DFT results

SCAN+rVV10 predicts that RaAu2I6 (I4/mmm) (remark: doubtful: the cell's symmetry or starting geometry may have kept it from a lower structure) has a volume of the conventional unit cell (Z = 2) of 674.2 Å³. r2SCAN gives MgRuCuSn (F-43m) a volume of the conventional unit cell (16 atoms) of 249.6 Å³ and a volume per atom of 15.60 Å³. r2SCAN predicts that TaBO4 (I41/amd) has a volume of the conventional unit cell (24 atoms) of 212.2 Å³. PET-OMAD-S+D3(BJ) (machine-learned potential) gives cadmium chloride (CdCl2) (R-3m) a volume of the conventional unit cell (hexagonal axes) of 210.3 Å³ and a number of formula units Z of 3. EAM (force field) gives AgPd7 (C2/m) a volume of the conventional unit cell of 239.9 Å³ and a number of formula units Z of 2. r2SCAN gives Y2ScIrGa3SnGe (Pm) a volume of the conventional unit cell of 179.3 Å³ and a number of formula units Z of 1. SCAN predicts that Ag2CuIn (P4/mmm) has a volume of the conventional unit cell (Z = 1) of 66.64 Å³. r2SCAN predicts that ZrV2CrC4 (R3m) has a volume of the conventional unit cell (hexagonal axes, 24 atoms) of 238.1 Å³ and a volume per atom of 9.920 Å³. r²SCANh gives Li3SbSe4 (Pmn21) a volume of the conventional unit cell of 406.6 Å³ and a number of atoms in the cell of 16. r2SCAN gives Cd4BeTe5 (R3m) a volume of the conventional unit cell (hexagonal axes, 30 atoms) of 983.1 Å³ and a volume per atom of 32.77 Å³. PBEsol predicts that RbGe2N2I3 (Pmmn) has a volume of the conventional unit cell (16 atoms) of 425.8 Å³. r²SCAN+rVV10 predicts that lead bromide (PbBr2) (P3m1) has a volume of the conventional unit cell (9 atoms) of 316.3 Å³. EAM (force field) predicts that CuAg4Au3Al (Cm) has a volume of the conventional unit cell of 293.6 Å³ and a number of atoms in the cell of 18. HSE06 gives KTe (P63/mmc) a volume of the conventional unit cell of 342.0 Å³, a number of atoms in the cell of 8 and a volume per atom of 42.75 Å³. PET-MAD-S 1.6 (machine-learned potential) gives CsRb2BiF6 (R3) a volume of the conventional unit cell (hexagonal axes) of 701.5 Å³, a number of atoms in the cell of 30 and a volume per atom of 23.38 Å³. PET-OMat-S+D3(BJ) (machine-learned potential) gives Cd2SSe (P-4m2) a volume of the conventional unit cell of 107.6 Å³ and a number of atoms in the cell of 4. SevenNet-l3i5 (machine-learned potential) predicts that CsAg2YCl6 (R-3) has a volume of the conventional unit cell (hexagonal axes, Z = 3) of 1061 Å³. r2SCAN predicts that Ba4Fe3HfO12 (R3m) has a volume of the conventional unit cell (hexagonal axes) of 804.0 Å³, a number of formula units Z of 3 and a volume per atom of 13.40 Å³. r2SCAN gives KBBF (KBe2(BO3)F2) (R32) a volume of the conventional unit cell (hexagonal axes, 27 atoms) of 314.3 Å³ and a volume per atom of 11.64 Å³. OFR2 predicts that NbTaAl (Imma) has a volume of the conventional unit cell of 207.9 Å³, a number of atoms in the cell of 12 and a volume per atom of 17.32 Å³. SevenNet-0 (machine-learned potential) predicts that AlIn2GaP3As (Cm) has a volume of the conventional unit cell of 384.3 Å³ and a number of atoms in the cell of 16. PET-OMAD-S (machine-learned potential) gives bismuth arsenate (BiAsO4) (P-4m2) a volume of the conventional unit cell of 75.24 Å³ and a number of atoms in the cell of 6. HSE06 predicts that Pd2Ni4AgAuSn4 (Immm) has a volume of the conventional unit cell (24 atoms) of 427.2 Å³ and a volume per atom of 17.80 Å³. r2SCAN gives Ta5Co2C5 (I4/mmm) a volume of the conventional unit cell of 269.8 Å³ and a number of atoms in the cell of 24.